Crystal & Space group & Method & Result \\
\hline
BaCa3Al8 & R3m & DFT-r2SCAN & states at the Fermi level per eV per atom of its element (Ba 5d) 0.51; states at the Fermi level per eV per atom of its element (Ca 3d) 0.41; states at the Fermi level per eV per atom of its element (Al 3p) 0.38 \\
Mg$_{23}$Pr$_{6}$C & Fm$\bar{3}$m & DFT-r2SCAN & states at the Fermi level per eV per atom of its element (Pr 5d) 1.69; states at the Fermi level per eV per atom of its element (C 2p) 0.15 \\
LiRuPdSi & F-43m & DFT-r2SCAN & states at the Fermi level per eV per atom of its element (Ru 4d) 0.67; states at the Fermi level per eV per atom of its element (Pd 4d) 0.14; states at the Fermi level per eV per atom of its element (Si 3p) 0.14 \\
ZnRhNiCa$_{2}$ & Imm2 & DFT-r2SCAN & states at the Fermi level per eV per atom of its element (Ca 3d) 0.21; states at the Fermi level per eV per atom of its element (Ni 3d) 0.47; states at the Fermi level per eV per atom of its element (Rh 4d) 0.42; states at the Fermi level per eV per atom of its element (Zn 3d) 0.014 \\
Ni3In & P63/mmc & DFT-r2SCAN & states at the Fermi level per eV per atom of its element (Ni 3d) 0.73; states at the Fermi level per eV per atom of its element (In 5s) 0.048; states at the Fermi level per eV per atom of its element (In 5p) 0.17 \\
Bi$_{4}$Ti$_{3}$Sr & Fmmm & r²SCAN+rVV10 & states at the Fermi level per eV per atom of its element (Sr 4d) 0.10; states at the Fermi level per eV per atom of its element (Ti 3d) 0.66; states at the Fermi level per eV per atom of its element (Bi 6s) 0.005; states at the Fermi level per eV per atom of its element (Bi 6p) 0.12 \\
Ru$_{4}$Ca$_{3}$Si$_{4}$ & I$\bar{4}$3m & DFT-r2SCAN & states at the Fermi level per eV per atom of its element (Ca 3d) 0.11; states at the Fermi level per eV per atom of its element (Ru 4d) 0.38; states at the Fermi level per eV per atom of its element (Si 3p) 0.11 \\
Sn$_{3}$Pd$_{2}$RhYLa$_{2}$ & Amm2 & DFT-r2SCAN & states at the Fermi level per eV per atom of its element (Sn 5p) 0.31 \\
AlZn$_{2}$Pt$_{4}$La & R$\bar{3}$m & DFT-r2SCAN & states at the Fermi level per eV per atom of its element (La 5d) 0.64; states at the Fermi level per eV per atom of its element (La 4f) 0.098; states at the Fermi level per eV per atom of its element (Pt 5d) 0.19; states at the Fermi level per eV per atom of its element (Zn 3d) 0.015; states at the Fermi level per eV per atom of its element (Al 3p) 0.34 \\
ScZrS2 & R3m & DFT-r2SCAN & states at the Fermi level per eV per atom of its element (Sc 3d) 1.45; states at the Fermi level per eV per atom of its element (Zr 4d) 0.87; states at the Fermi level per eV per atom of its element (S 3p) 0.091 \\
AuCaSr$_{2}$N & P4/mmm & r²SCAN+rVV10 & states at the Fermi level per eV per atom of its element (Sr 4d) 0.47; states at the Fermi level per eV per atom of its element (Ca 3d) 0.36; states at the Fermi level per eV per atom of its element (Au 5d) 0.027; states at the Fermi level per eV per atom of its element (N 2p) 0.16 \\
Zn$_{23}$Er$_{6}$ & Fm$\bar{3}$m & DFT-r2SCAN & states at the Fermi level per eV per atom of its element (Er 5d) 0.72; states at the Fermi level per eV per atom of its element (Zn 3d) 0.008 \\
Y2Zn3Sn3 & Pmmm & DFT-r2SCAN & states at the Fermi level per eV per atom of its element (Y 4d) 0.56; states at the Fermi level per eV per atom of its element (Zn 3d) 0.007; states at the Fermi level per eV per atom of its element (Sn 5s) 0.067; states at the Fermi level per eV per atom of its element (Sn 5p) 0.29 \\
Zn$_{3}$Pd$_{4}$Sc$_{2}$ & C2/m & DFT-r2SCAN & states at the Fermi level per eV per atom of its element (Sc 3d) 0.66; states at the Fermi level per eV per atom of its element (Pd 4d) 0.11; states at the Fermi level per eV per atom of its element (Zn 3d) 0.006 \\
Hf4AsTe5 & C2/m & r²SCAN+rVV10 & states at the Fermi level per eV per atom of its element (Hf 5d) 0.55; states at the Fermi level per eV per atom of its element (As 4s) 0.005; states at the Fermi level per eV per atom of its element (As 4p) 0.032; states at the Fermi level per eV per atom of its element (Te 5s) 0.004; states at the Fermi level per eV per atom of its element (Te 5p) 0.12 \\
OsY$_{2}$B$_{6}$ & Pbam & DFT-r2SCAN & states at the Fermi level per eV per atom of its element (Y 4d) 0.16; states at the Fermi level per eV per atom of its element (Os 5d) 0.096; states at the Fermi level per eV per atom of its element (B 2p) 0.029 \\
V3SiC & Pnma & DFT-r2SCAN & states at the Fermi level per eV per atom of its element (V 3d) 0.79; states at the Fermi level per eV per atom of its element (Si 3p) 0.046; states at the Fermi level per eV per atom of its element (C 2p) 0.052 \\
Ni$_{4}$Ge$_{3}$Si & Pm & DFT-r2SCAN & states at the Fermi level per eV per atom of its element (Ni 3d) 0.28; states at the Fermi level per eV per atom of its element (Ge 4s) 0.054; states at the Fermi level per eV per atom of its element (Ge 4p) 0.18; states at the Fermi level per eV per atom of its element (Si 3p) 0.18 \\
dysprosium (Dy) & R$\bar{3}$m & DFT-r2SCAN & states at the Fermi level per eV per atom of its element (Dy 5d) 0.70 \\
MoTaCe$_{2}$N$_{6}$ & P2$_{1}$/c & DFT-r2SCAN & states at the Fermi level per eV per atom of its element (Ce 5d) 0.053; states at the Fermi level per eV per atom of its element (Ce 4f) 1.15; states at the Fermi level per eV per atom of its element (Ta 5d) 0.28; states at the Fermi level per eV per atom of its element (Mo 4d) 0.82; states at the Fermi level per eV per atom of its element (N 2p) 0.075 \\
Al$_{2}$Zn$_{2}$Ba$_{3}$ & Pbcm & DFT-r2SCAN & states at the Fermi level per eV per atom of its element (Ba 5d) 0.76; states at the Fermi level per eV per atom of its element (Zn 3d) 0.011; states at the Fermi level per eV per atom of its element (Al 3p) 0.80 \\
MnNiTeS & R3m & r²SCAN+rVV10 & states at the Fermi level per eV per atom of its element (Ni 3d) 0.47; states at the Fermi level per eV per atom of its element (Mn 3d) 0.28; states at the Fermi level per eV per atom of its element (Te 5s) 0.013; states at the Fermi level per eV per atom of its element (Te 5p) 0.41; states at the Fermi level per eV per atom of its element (S 3p) 0.38 \\
Pd$_{3}$RhV$_{2}$ & Pmm2 & DFT-r2SCAN & states at the Fermi level per eV per atom of its element (V 3d) 1.27; states at the Fermi level per eV per atom of its element (Rh 4d) 0.43; states at the Fermi level per eV per atom of its element (Pd 4d) 0.30 \\
GaInSr$_{6}$ & I4/mmm & DFT-r2SCAN & states at the Fermi level per eV per atom of its element (Sr 4d) 0.57; states at the Fermi level per eV per atom of its element (In 5s) 0.041; states at the Fermi level per eV per atom of its element (In 5p) 0.58; states at the Fermi level per eV per atom of its element (Ga 4s) 0.038; states at the Fermi level per eV per atom of its element (Ga 4p) 0.69 \\
Cu$_{3}$RhSr$_{2}$ & Fmmm & DFT-r2SCAN & states at the Fermi level per eV per atom of its element (Sr 4d) 0.29; states at the Fermi level per eV per atom of its element (Rh 4d) 0.74; states at the Fermi level per eV per atom of its element (Cu 3d) 0.13 \\
AlSc$_{8}$ & I4/mmm & DFT-r2SCAN & states at the Fermi level per eV per atom of its element (Sc 3d) 0.99; states at the Fermi level per eV per atom of its element (Al 3p) 0.28 \\
ZnAu$_{2}$Mg & I$\bar{4}$m2 & DFT-r2SCAN & states at the Fermi level per eV per atom of its element (Au 5d) 0.037; states at the Fermi level per eV per atom of its element (Zn 3d) 0.004 \\
FeY$_{2}$Si$_{2}$ & Immm & DFT-r2SCAN & states at the Fermi level per eV per atom of its element (Y 4d) 0.52; states at the Fermi level per eV per atom of its element (Fe 3d) 0.70; states at the Fermi level per eV per atom of its element (Si 3p) 0.12 \\
Pd$_{2}$CaSr & Fm$\bar{3}$m & DFT-r2SCAN & states at the Fermi level per eV per atom of its element (Sr 4d) 0.38; states at the Fermi level per eV per atom of its element (Ca 3d) 0.26; states at the Fermi level per eV per atom of its element (Pd 4d) 0.15 \\
RhLa$_{3}$Ge & Pnma & DFT-r2SCAN & states at the Fermi level per eV per atom of its element (La 5d) 0.92; states at the Fermi level per eV per atom of its element (La 4f) 0.092; states at the Fermi level per eV per atom of its element (Rh 4d) 0.21; states at the Fermi level per eV per atom of its element (Ge 4s) 0.021; states at the Fermi level per eV per atom of its element (Ge 4p) 0.35 \\
Zn$_{4}$CuLa$_{2}$Si$_{3}$ & P$\bar{4}$m2 & DFT-r2SCAN & states at the Fermi level per eV per atom of its element (La 5d) 0.40; states at the Fermi level per eV per atom of its element (La 4f) 0.058; states at the Fermi level per eV per atom of its element (Cu 3d) 0.054; states at the Fermi level per eV per atom of its element (Zn 3d) 0.008; states at the Fermi level per eV per atom of its element (Si 3p) 0.16 \\
Sn$_{2}$Y$_{5}$Sb$_{2}$ & Cmce & r²SCAN+rVV10 & states at the Fermi level per eV per atom of its element (Y 4d) 0.89; states at the Fermi level per eV per atom of its element (Sn 5s) 0.009; states at the Fermi level per eV per atom of its element (Sn 5p) 0.12; states at the Fermi level per eV per atom of its element (Sb 5s) 0.007; states at the Fermi level per eV per atom of its element (Sb 5p) 0.049 \\